DFT results

1. GaBNP, In substituting for Ga in a sheet, 1 in 8: DFT-r2SCAN electron affinity 3.87 eV
2. CaFe4(PO4)4 (P1, triclinic): r2SCAN+U and HSE06 (remark: signs depend on the cell's orientation) piezoelectric stress coefficient (e11) -0.29 C/m², piezoelectric stress coefficient (e12) -0.53 C/m², piezoelectric stress coefficient (e13) -0.26 C/m², piezoelectric stress coefficient (e14) 0.21 C/m², piezoelectric stress coefficient (e15) 0.04 C/m², piezoelectric stress coefficient (e16) 0.28 C/m²
3. NiGaSi (P4/nmm, tetragonal): DFT-r2SCAN states at the Fermi level 0.30 per eV per atom
4. SrAu6Zn (P4/mmm): DFT-r2SCAN plasma frequency 5.24 eV, rms Fermi velocity 8.04 ×10⁵ m/s, resistivity times mean free path 15.6 ×10⁻¹⁶ Ω m², lowest plasma frequency 5.21 eV, highest plasma frequency 5.26 eV, resistivity times mean free path along best axis 14.4 ×10⁻¹⁶ Ω m²
5. VNiSi (Pnma), +2.4% uniaxial strain along [001]: DFT-PBEsol density of states within about 0.4 eV of the Fermi level 0.777 states/eV per atom, energy relative to the unstrained cell 4.262 meV/atom, uniaxial stress, positive in tension 4.864 GPa
6. Pd8CuSb2 (Immm): DFT-r2SCAN shear modulus 43 GPa, Young's modulus 119 GPa
7. GdAgOS (P4/nmm, tetragonal), same cell size and shape as GdAgOSe: DFT-HSE06 theoretical band gap 1.99 eV
8. Sr3B2S6 (C2/c, monoclinic), boron-on-sulfur antisite defect, at (0.22, 0.31, 0.78), Wyckoff 8f, defect E_form minimized over allowed chemical potentials: r2SCAN with HSE06 band edges (remark: further charges may be stable) formation energy with Fermi level in mid gap 4.52 eV
9. KHgIn3 (I4mm, tetragonal): DFT-r2SCAN width of hyperbolic range 0.00 eV, mean interband ε2 from 800 to 2500 nm 22
10. Ca2LaIrO6 (P2_1/c, monoclinic): DFT-r2SCAN plasma frequency 0.21 eV, rms Fermi velocity 0.85 ×10⁵ m/s, lowest plasma frequency 0.14 eV, highest plasma frequency 0.25 eV, resistivity times mean free path along best axis 847 ×10⁻¹⁶ Ω m², spin polarisation of current -100 %
11. Au2SnTe3 (Imm2, orthorhombic): r2SCAN+rVV10 elastic constant (C11) 82.8 GPa, elastic constant (C12) 39.4 GPa, elastic constant (C13) 53.3 GPa, elastic constant (C22) 74.5 GPa, elastic constant (C23) 45.0 GPa, elastic constant (C33) 61.7 GPa
12. Mg6PdCd2 (P-62m, hexagonal): DFT-r2SCAN states at the Fermi level per eV per atom of its element (Pd 4d) 0.10, states at the Fermi level per eV per atom of its element (Cd 4d) 0.004
13. hexagonal Ti2AlC(0001)/6H SiC(0001)B interface: r2SCAN+rVV10 (remark: this method failed a lab check: work of separation) work of separation 6.41 J/m²
14. SrRhPt2Ga4 (R-3m, rhombohedral): DFT-r2SCAN states at the Fermi level 0.48 per eV per atom
15. Na6ZnF8 (Fm-3m): DFT-r2SCAN mean Bader basin volume (Na) 8.0 Å³, mean Bader basin volume (Zn) 8.5 Å³, mean Bader basin volume (F) 16.5 Å³
16. KMn(CN)3 (P2_1/c, monoclinic): DFT-r2SCAN electron mass (at 8° from the normal to the ab plane) 1.5 m_e, electron mass (along b) 2.1 m_e, electron mass (at 8° from a) 2.8 m_e
17. CdZn2Te3 (Cc, monoclinic): r2SCAN+rVV10 vibrational free energy (50 K) 21 meV/atom, vibrational free energy (100 K) 14 meV/atom, vibrational free energy (200 K) -14 meV/atom, vibrational free energy (298 K) -53 meV/atom, vibrational free energy (600 K) -217 meV/atom, vibrational free energy (1000 K) -495 meV/atom
18. CaBi2Se4 (R-3m, rhombohedral): Boltzmann equation in r2SCAN+rVV10 share of the lattice thermal conductivity that is tunnelling between modes at 300 K by the Boltzmann equation in r2SCAN 5.99 %, ratio of the best direction's lattice thermal conductivity to the worst's at 300 K by the Boltzmann equation in r2SCAN 3.44, lattice thermal conductivity in its worst direction at 300 K by the Boltzmann equation in r2SCAN 0.92 W/(m K), mean width of the phonons, as a share of their frequency, at 300 K by the Boltzmann equation in r2SCAN 2.32 %, mean lattice thermal conductivity at 300 K by the Boltzmann equation in r2SCAN 2.41 W/(m K)
19. non-crystalline Al0.63Hf0.22Ti0.1La0.05Ox: r2SCAN+rVV10 (remark: a learned potential made the glass) density 5.123 g/cm³, Young's modulus 141.426 GPa, mean coordination of the cations 5.185, mean bond length 1.951 Å, formation energy -3.384 eV/atom
20. CrO2F2 (chromium difluoride dioxide) (P2_1/c, monoclinic): r2SCAN+rVV10 hole density of states mass 25 m_e, effective density of valence states at 300 K 3.2e+21 per cm³, distance to the next valence band 0.00 eV
21. Y5LiIn4 (P4/mmm, tetragonal), external pressure of 1 GPa: DFT-r2SCAN change in volume -1.784 %
22. Ni2Mn3Nb(PO4)6 (P1, triclinic): r2SCAN+U energy above hull 56 meV/atom, density 3.60 g/cm³
23. CaAl2Si2-type BaCd2As2: r2SCAN+rVV10 hole mass (in the ab plane) 0.29 m_e, hole mass (along c) 0.61 m_e
24. GaAsSe4 (P-42c, tetragonal): rVV10 lowest optical phonon at the zone centre (negative if imaginary) 37.31 cm⁻¹
25. MgI2·2H2O (C2/m, monoclinic): r2SCAN+rVV10 theoretical least direct gap with spin-orbit coupling 4.26 eV
26. non-crystalline Hf0.5W0.27La0.23Ox: r2SCAN+rVV10 (remark: a learned potential made the glass) density 7.74 g/cm³
27. Sr4Pd4Sn3 (C2/c, monoclinic): DFT-r2SCAN mean Bader basin volume (Sr) 20.2 Å³, mean Bader basin volume (Pd) 27.8 Å³, mean Bader basin volume (Sn) 30.6 Å³
28. K2Co(CO3)2·4H2O (P2_1/c, monoclinic): r2SCAN+U+rVV10 elastic constant (C11) 36.2 GPa, elastic constant (C12) 28.7 GPa, elastic constant (C13) 27.8 GPa, elastic constant (C22) 60.5 GPa, elastic constant (C23) 35.5 GPa, elastic constant (C33) 59.6 GPa
29. film of tetragonal AgAlSe2(110) on tetragonal AgInS2(110), coincidence cell 3: r2SCAN+rVV10 (remark: this method missed its lab check) valence offset (film less substrate) 0.08 eV, conduction offset (film less substrate) 1.06 eV
30. W3B (0 1 0) surface (Cmcm, orthorhombic): the study of adsorption in HSE06 (starting from r2SCAN's structures) adsorption energy of O by HSE06 -1.641 eV
31. SrMg2AsP (P-3m1), 2 + 2 superlattice: DFT-r2SCAN electron effective mass 0.41 m_e
32. ZrTi2SnN (Cmcm, orthorhombic): DFT-r2SCAN density 6.60 g/cm³, energy above competing phases 66 meV/atom, cohesive energy 5.70 eV/atom, states at Fermi level 0.53 per eV per atom